HSE06+SOC run on SbTeI (space group C2/m, monoclinic) finished: σ/τ (undoped, best-conducting axis, 600 K) = 0.00044 ×10¹⁸ per Ω m s, σ/τ (undoped, best-conducting axis, 900 K) = 0.023 ×10¹⁸ per Ω m s, electrical conductivity divided by relaxation time (undoped, second-best conducting axis, 600 K) = 0.00030 ×10¹⁸ per Ω m s, electrical conductivity divided by relaxation time (undoped, second-best conducting axis, 900 K) = 0.014 ×10¹⁸ per Ω m s, relaxation-time-normalized conductivity at 600 K (undoped, third-highest principal value) = 0.00012 ×10¹⁸ per Ω m s, relaxation-time-normalized conductivity at 900 K (undoped, third-highest principal value) = 0.0068 ×10¹⁸ per Ω m s
r²SCAN+SOC run on ThReB4 (space group Cmmm, orthorhombic) (remark: The undoped crystal's own electrons and holes change the coefficient by 10 μV/K or more up to 10²¹ per cm³ at 300 K, up to 10²¹ at 600 K and up to 10²¹ at 900 K, and the second set's often at heavier doping and lower temperature too. Those values, of which some even have their sign reversed, hang on the overlap, and on giving electrons and holes the same relaxation time. r2SCAN can close a real gap. HSE06 gives these bands no gap) finished: σcc/τ at zero doping and T = 300 K = 160 ×10¹⁸ per Ω m s, σcc/τ at zero doping and T = 600 K = 160 ×10¹⁸ per Ω m s, σcc/τ at zero doping and T = 900 K = 160 ×10¹⁸ per Ω m s
r²SCAN+SOC run on Ca3Si2P4 (space group P21/c) (remark: The undoped crystal's own electrons and holes change the coefficient by 10 μV/K or more up to 10¹⁸ per cm³ at 900 K, and the second set's often at heavier doping and lower temperature too. Those values hang on the gap, and on giving electrons and holes the same relaxation time. r2SCAN usually makes a gap too narrow. HSE06 gives these bands a gap of 1.52 eV) finished: σ/τ (undoped, best-conducting axis, 600 K) = 0.00014 ×10¹⁸ per Ω m s, σ/τ (undoped, best-conducting axis, 900 K) = 0.010 ×10¹⁸ per Ω m s, electrical conductivity divided by relaxation time (undoped, second-best conducting axis, 600 K) = 9.4e-05 ×10¹⁸ per Ω m s, electrical conductivity divided by relaxation time (undoped, second-best conducting axis, 900 K) = 0.0069 ×10¹⁸ per Ω m s, relaxation-time-normalized conductivity at 600 K (undoped, third-highest principal value) = 8.4e-05 ×10¹⁸ per Ω m s, relaxation-time-normalized conductivity at 900 K (undoped, third-highest principal value) = 0.0054 ×10¹⁸ per Ω m s
r²SCAN+SOC run on Zr2Ni2AlBi (space group I-42d, tetragonal) (remark: The undoped crystal's own electrons and holes change the coefficient by 10 μV/K or more up to 10¹⁹ per cm³ at 600 K and up to 10²⁰ at 900 K, and the second set's often at heavier doping and lower temperature too. Those values, of which some even have their sign reversed, hang on the gap, and on giving electrons and holes the same relaxation time. HSE06 gives these bands a gap of 0.68 eV) finished: undoped conductivity σ divided by scattering time τ at 600 K = 0.026 ×10¹⁸ per Ω m s, undoped conductivity σ divided by scattering time τ at 900 K = 0.43 ×10¹⁸ per Ω m s
HSE06+SOC run on orthorhombic BaSi2 finished: undoped electrical conductivity over relaxation time along the a axis at 600 K = 3.4e-05 ×10¹⁸ per Ω m s, undoped electrical conductivity over relaxation time along the a axis at 900 K = 0.0040 ×10¹⁸ per Ω m s, undoped electrical conductivity over relaxation time along the b axis at 600 K = 2.6e-05 ×10¹⁸ per Ω m s, undoped electrical conductivity over relaxation time along the b axis at 900 K = 0.0032 ×10¹⁸ per Ω m s, σcc/τ at zero doping and T = 600 K = 2.5e-05 ×10¹⁸ per Ω m s, σcc/τ at zero doping and T = 900 K = 0.0027 ×10¹⁸ per Ω m s
r²SCAN+SOC run on chalcopyrite ZnSnP2 (space group I-42d, tetragonal) finished: undoped conductivity σ divided by scattering time τ at 900 K = 0.0035 ×10¹⁸ per Ω m s
r²SCAN+SOC run on AgNbO(SeO3)2 (space group Cmcm, orthorhombic) (remark: The holes are so heavy that they may hop rather than move in bands, which the calculation assumes) finished: undoped electrical conductivity over relaxation time along the a axis at 900 K = 4.3e-05 ×10¹⁸ per Ω m s, undoped electrical conductivity over relaxation time along the b axis at 900 K = 0.00010 ×10¹⁸ per Ω m s, σcc/τ at zero doping and T = 900 K = 0.00089 ×10¹⁸ per Ω m s
r²SCAN+SOC run on CrB-type TaB (remark: The undoped crystal's own electrons and holes change the coefficient by 10 μV/K or more up to 10²¹ per cm³ at 300 K, up to 10²¹ at 600 K and up to 10²¹ at 900 K, and the second set's often at heavier doping and lower temperature too. Those values, of which some even have their sign reversed, hang on the overlap, and on giving electrons and holes the same relaxation time. r2SCAN can close a real gap. HSE06 gives these bands no gap) finished: σcc/τ at zero doping and T = 300 K = 470 ×10¹⁸ per Ω m s, σcc/τ at zero doping and T = 600 K = 460 ×10¹⁸ per Ω m s, σcc/τ at zero doping and T = 900 K = 460 ×10¹⁸ per Ω m s